Computed values

| Compound | Space group | Theory | Result |
|---|---|---|---|
| orthorhombic LaGaO3 | Pnma | PET-MAD-S 1.6 (machine-learned potential) | unit-cell volume 235.8 Å³; number of atoms in the cell 20 |
| Li3Br2Cl | P-3m1 | r2SCAN meta-GGA | unit-cell volume 115.7 Å³; number of atoms in the cell 6; volume per atom 19.29 Å³ |
| Nb2Cd3As4 | P-43m | DFT (PBEsol) | unit-cell volume (9 atoms) 213.5 Å³ |
| ordered W0.25Mo0.75 | C2/m | PET-OMat-S (machine-learned potential) | unit-cell volume (8 atoms) 127.1 Å³; volume per atom 15.88 Å³ |
| YScAl2O6 | Imm2 | SevenNet-l3i5 (machine-learned potential) | unit-cell volume 202.4 Å³; number of atoms in the cell 20 |
| scheelite LuVO4 | - | DFT (PBE) | unit-cell volume (Z = 4) 275.2 Å³; volume per atom 11.47 Å³ |
| Ba2Hf2P3F3 | P-6m2 | DFT (PBEsol) | unit-cell volume (Z = 1) 219.2 Å³ |
| Hf2SSe3 | P3m1 | PBE+D3(BJ) | unit-cell volume 141.2 Å³; number of formula units Z 1; volume per atom 23.53 Å³ |